Simulation summary

Formula; Space group; Method; Result
MnFeCo3; R3m, no. 160; r2SCAN; "volume of the conventional unit cell (hexagonal axes) 173.6 Å³; number of formula units Z 3"
Tl2SBr2Cl4; I4/mmm; LAK; "volume of the conventional unit cell (18 atoms) 509.4 Å³; volume per atom 28.30 Å³"
Na2MnBr6; P21/c, no. 14; r2SCAN+U+rVV10; "volume of the conventional unit cell 473.6 Å³; number of formula units Z 2"
In3Ga2PAs4; Imm2, no. 44; MACE-MPA-0 (machine-learned potential); "volume of the conventional unit cell 534.0 Å³; number of formula units Z 2"
Ga2S2BrI; Pmm2, no. 25; LDA; "volume of the conventional unit cell 142.3 Å³; number of formula units Z 1"
Pd3Al; Pm-3m, no. 221; PET-MAD-S 1.6 (machine-learned potential); "volume of the conventional unit cell 58.25 Å³; number of formula units Z 1"
PuOs2; P63/mmc, no. 194; PET-OMat-S (machine-learned potential); volume of the conventional unit cell (12 atoms) 215.9 Å³
TaW2SnS8; Cm; rVV10; "volume of the conventional unit cell (Z = 2) 487.9 Å³; volume per atom 20.33 Å³"
Mn2NCl; P3m1, no. 156; PBEsol; "volume of the conventional unit cell (4 atoms) 50.09 Å³; volume per atom 12.52 Å³"
BaZn2O3; Cmc21, no. 36; r2SCAN; "volume of the conventional unit cell (24 atoms) 358.6 Å³; volume per atom 14.94 Å³"
Cd3Zn8; C2/m, no. 12; HISS; "volume of the conventional unit cell 379.3 Å³; number of atoms in the cell 22; volume per atom 17.24 Å³"
C12H13N5O5; P21; r2SCAN+rVV10; "volume of the conventional unit cell 620.2 Å³; number of atoms in the cell 70"